Simulation summary

CeCuTeS [P21/c] by r2SCAN -> size of the spin moment per cerium atom with spin-orbit interaction included 0.98 Bohr magnetons, total spin moment M_spin with spin–orbit coupling (SOC) 0.99 μB per formula unit
YBS3 [C2/m, No. 12] by PET-OMAD-S (machine-learned potential) -> min. optical phonon freq. at Γ (imag. as negative) 108.4 cm-1
Sn3CaBa3 [Cmcm, No. 63] by r2SCAN -> Ba-5d N(E_F) per eV per Ba atom 0.10, Ca-3d N(E_F) per eV per Ca atom 0.10, Sn-5s N(E_F) per eV per Sn atom 0.008, Sn-5p N(E_F) per eV per Sn atom 0.098
K3NdTb2Te6 [C2/m] by r2SCAN+rVV10 -> heat of formation -1.67 eV atom⁻¹
Li4Ni5Co3O16 [Cm] by r2SCAN+U -> mean Bader effective charge Q_B of Li 0.89 e, mean Bader effective charge Q_B of Ni 1.49 e, mean Bader effective charge Q_B of Co 1.67 e, mean Bader effective charge Q_B of O -1.00 e
cubic ZnSe (110) on top of tetragonal ZnSiAs2 (110) by r2SCAN+rVV10 with dielectric-dependent hybrid r2SCAN band edges (remark: not checked against measurements) -> E_v(ZnSe) - E_v(ZnSiAs2) -1.09 eV, E_c(ZnSe) - E_c(ZnSiAs2) -0.11 eV
I-42m Cu2CdGeTe4(001) on Pbam PbZrO3(001) by r2SCAN+rVV10 with HSE06 band edges -> E_v(Cu2CdGeTe4) - E_v(PbZrO3) 1.38 eV, E_c(Cu2CdGeTe4) - E_c(PbZrO3) -1.63 eV
Ge4SiS6 [Cc, No. 9], (100)-oriented surface, S termination above Ge and, on the other side, GeS termination above S by r2SCAN+rVV10 -> mean surface excess energy per unit area 0.15 J m-2, average isotropic surface stress (positive = tensile) 0.1 N/m
Al3OsSc3Si2 [P-62m, No. 189] by r2SCAN -> CIE L* 75, CIELAB red-green coordinate a* 7, CIELAB b* -6, chroma C* 9
C5H11IN2OS [P-1, No. 2] by r2SCAN+rVV10 -> splitting of the top two valence bands 0.10 eV
Sc5Se6 [C2/m, No. 12] by r2SCAN -> Sc-3d N(E_F) per eV per Sc atom 0.93, Se-4p N(E_F) per eV per Se atom 0.067
Ru2SiO4 [Fd-3m, No. 227] by r2SCANh -> volume 10.2 Å3/atom